First-principles data

InGa3P2As2 (P1); PBEsol; unit cell volume 180.9 Å³; number of formula units Z 1; volume per atom 22.62 Å³
ThRu2P2 (#139); PBEsol; unit cell volume (10 atoms) 159.9 Å³
CaTiO3 (#99); r2SCAN; unit-cell volume 58.70 Å³; number of formula units Z 1; volume per atom 11.74 Å³
Ni3PdAg (C2/c); EAM (force field); conventional cell volume 267.3 Å³; number of atoms in the cell 20
PdNiSb (#216); PBEsol; unit cell volume (Z = 4) 201.1 Å³
NiCo2SiGe (#187); PBE; unit cell volume (5 atoms) 61.96 Å³
In2Ti2Al3Sb7 (#160); r2SCAN; volume of the conventional unit cell (hexagonal axes, 42 atoms) 1258 Å³
MgSnTa2O8 (Amm2); SevenNet-l3i5 (machine-learned potential); unit cell volume 340.3 Å³; number of formula units Z 2